Calculated properties

compound & symmetry & theory & remark & result \\
\hline
Sb(SeO$_{4}$)F$_{3}$ & P2$_{1}$2$_{1}$2$_{1}$ & HSE06+D3 & - & unit cell volume (36 atoms) 533.5 Å³ \\
TiNbMoP$_{3}$ & R3 & r2SCAN+SOC & - & unit cell volume (hexagonal axes) 273.9 Å³; number of atoms in the cell 18; volume per atom 15.22 Å³ \\
LaCo$_{5}$Al$_{2}$ & I4/mmm & HSE06 & doubtful & unit cell volume 251.2 Å³; number of atoms in the cell 16 \\
ordered HgS$_{0.4}$Se$_{0.6}$ & Cm & Stillinger-Weber (force field) & - & unit cell volume (20 atoms) 537.7 Å³; volume per atom 26.88 Å³ \\